First-principles data

According to r²SCAN, Rb2TlZrOF5 (space group I4mm, #107) has a cell volume (20 atoms) of 410.8 Å³ and a volume per atom of 20.54 Å³.

At the PET-OMat-S (machine-learned potential) level, Cu2CdTiS4 (space group I-42m, #121) shows a cell volume (16 atoms) of 327.9 Å³.

According to SevenNet-l3i5 (machine-learned potential), Cd4Ni2Se3Te3 (space group Pm, #6) has a cell volume of 336.2 Å³ and a number of atoms in the cell of 12.

At the SevenNet-0 (machine-learned potential) level, Sc3BSn (space group R-3m) shows a cell volume (hexagonal axes) of 303.5 Å³, a number of formula units Z of 3 and a volume per atom of 20.23 Å³.

At the GGA-PBE level, InGa2PSb2 (space group I-4m2, #119) shows a cell volume of 350.4 Å³ and a number of atoms in the cell of 12.

According to r²SCAN, Sr-122 (space group P2/c, #13) has a cell volume of 211.1 Å³ and a number of formula units Z of 2.

According to GGA-PBEsol, NaTl-type LiZn has a cell volume (Z = 8) of 222.5 Å³.

According to r2SCAN+D4, ZrAsTe (space group P4/nmm, #129) has a cell volume of 145.9 Å³ and a number of atoms in the cell of 6.

At the HSE level, YTiInAl (space group P4mm, #99) (remark: not the ground state) shows a cell volume of 85.96 Å³, a number of atoms in the cell of 4 and a volume per atom of 21.49 Å³.

At the DFT-LDA level, Ge2SiC (space group P3m1, #156) shows a cell volume (4 atoms) of 62.97 Å³.

According to GGA-PBEsol, Ag2AcScSe4 (space group P2/m, #10) has a cell volume of 191.7 Å³ and a number of formula units Z of 1.

At the PET-MAD-S 1.6 (machine-learned potential) level, PtSn4 (space group Ccce, #68) shows a cell volume (Z = 4) of 480.6 Å³ and a volume per atom of 24.03 Å³.